Calculated properties

With r2SCAN+rVV10, we obtain for hexagonal ordered W₀.₅Mo₀.₅Se₁.₅S₀.₅ in #187 a principal component of the electric field gradient at the molybdenum site of -6.53 ×10²¹ V/m², an electric field gradient asymmetry η at the molybdenum nucleus of 0.00, a Mo quadrupolar coupling constant C_Q (absolute value) of 3.47 MHz, a highest Mo NQR frequency of 1.04 MHz, a principal component of the electric field gradient at the sulfur site of -5.55 ×10²¹ V/m² and an electric field gradient asymmetry η at the sulfur nucleus of 0.00.
Calculations on tetragonal Sr₂ScO₄ in #139 with DFT (r2SCAN) yield a principal component of the electric field gradient at the strontium site of -6.33 ×10²¹ V/m², an electric field gradient asymmetry η at the strontium nucleus of 0.00, a Sr quadrupolar coupling constant C_Q (absolute value) of 46.7 MHz, a highest Sr NQR frequency of 7.78 MHz, a principal component of the electric field gradient at the scandium site of 2.12 ×10²¹ V/m² and an electric field gradient asymmetry η at the scandium nucleus of 0.00.
Calculations on triclinic Ni₁₃Al₂ in #2 with DFT (r2SCAN) yield a principal component of the electric field gradient at the aluminum site of 0.40 ×10²¹ V/m², an electric field gradient asymmetry η at the aluminum nucleus of 0.95, an Al quadrupolar coupling constant C_Q (absolute value) of 1.42 MHz and a highest Al NQR frequency of 0.378 MHz.
Calculations on tetragonal MgHfIrPt in #119 with DFT (r2SCAN) yield a principal component of the electric field gradient at the magnesium site of -0.07 ×10²¹ V/m², an electric field gradient asymmetry η at the magnesium nucleus of 0.00, a Mg quadrupolar coupling constant C_Q (absolute value) of 0.344 MHz, a highest Mg NQR frequency of 0.103 MHz and an electric field gradient asymmetry η at the hafnium nucleus of 0.00.